1. MnFeZn4 (P4/mmm), +0.8% uniaxial strain along [100]: GGA-PBEsol frequency of the lowest Γ-point optical mode (negative values denote imaginary frequencies) 75.27 cm^-1